MnPd2As in Fm-3m
functional: DFT-r2SCAN
total spin moment: 4.38 μB/formula unit

MnVSe4 in P2/m
functional: DFT-HSE06
total spin moment: 4.15 μB/formula unit

NaAgSn2Te4 in R-3m
functional: r2SCAN+rVV10
total spin moment: 0.00 μB/formula unit

Mg2C2AsN3 in C2
functional: optB86b-vdW
total spin moment: 0.00 μB/formula unit